Calculated properties

crystal; symmetry; functional; result
tetragonal MgGa2Sn; P4/mmm; r2SCAN meta-GGA; "distance to the convex hull 146 meV per atom; E_coh 2.63 eV/atom; total density of states (TDOS) at E_F 0.38 per eV per atom; bare Sommerfeld coefficient 3.64 mJ/(mol K²); ρ_calc 5.71 g cm⁻³; formation energy per atom including spin-orbit coupling 0.032 eV/atom"
orthorhombic BaSr2In; Immm; r2SCAN meta-GGA; "distance to the convex hull 74 meV per atom; E_coh 2.28 eV/atom; total density of states (TDOS) at E_F 1.01 per eV per atom; bare Sommerfeld coefficient 9.56 mJ/(mol K²); ρ_calc 3.77 g cm⁻³"